Calculated properties

Sc4InSnC2 (space group P-6m2) was studied in DFT-r2SCAN, where its volume of the conventional unit cell (Z = 1) equals 147.1 Å³.